## monoclinic SrAgBrCl2 (space group P21/m)
r2SCAN+rVV10 shifted to the HSE06 gap results
refractive index n (λ → ∞): 1.77
electronic part of the relative permittivity (ε_el): 3.13
index of refraction n for 589 nm light: 1.80
static electronic birefringence: 0.068
birefringence Δn at 589 nm: 0.077
Abbe number V_d: 34

## CaCu2S2 (space group P-3m1), Cu on Ca's site, in the growth that favours it most
r2SCAN with HSE06 band edges results
formation energy (charge 0, Fermi level at VBM): 1.12 eV
formation energy (charge -1, Fermi level at VBM): 1.18 eV
formation energy (charge -2, Fermi level at VBM): 4.49 eV
formation energy (charge -3, Fermi level at VBM): 6.83 eV

## Na2LaAtO6 (space group R-3)
r2SCAN results
energy separation ΔE to the next valence band: 0.01 eV

## monoclinic RbSrMnCl5 (space group C2/c)
r2SCAN+U+rVV10 results
DOS effective mass m_d* of the conduction band: 0.29 m_e
effective density of states in the conduction band at 300 K: 3.9e+18 cm^-3
energy difference from the first conduction band to the next with the same spin: 1.41 eV
energy of the opposite-spin conduction band minimum above the CBM: 0.26 eV
effective mass (holes): 3.3 m_e
m_h* (DOS): 1.9 m_e

## monoclinic Li3NiCoMnO6 (space group C2)
B3LYP results
remark: without LO-TO splitting
ω_max(Γ): 617 cm⁻¹

## rhombohedral Bi2TeS2 (space group R3m), tellurium vacancy defect
r2SCAN+rVV10 with HSE06 band edges results
remark: further charges may be stable
ZPL (h⁺ capture at q = 0): 0.59 eV
E_rel (h⁺ capture at q = 0): 0.40 eV
average vibrational quantum for hole capture by a center of charge 0: 11 meV
S (Huang–Rhys, lower bound) for h⁺ capture at q = 0: 36.9
crossing-point barrier for nonradiative multiphonon hole capture by the center in charge state 0: 0.02 eV

## cubic RbF(100) on orthorhombic AlInN2(100) [wurtzite (11-20)]
r2SCAN+rVV10 results
work of separation: 1.09 J/m2
shortest interatomic distance across the interface: 1.90 Å
interface dipole potential step ΔV: -5.84 eV

## cubic GaP(110)/cubic Ge(110)
r2SCAN+rVV10 with HSE06 band edges results
VBO (film relative to the substrate): -1.11 eV
CBO (film relative to the substrate): 0.43 eV
observed: the interface of Ge with GaP: valence band offset = 0.8 eV (Ge's edge is the higher, Ge overlayer on f substrate, photoemission), conduction band offset = 0.77 eV (GaP's edge is the higher, (110) face, amorphous Ge on GaP(110), photoemission)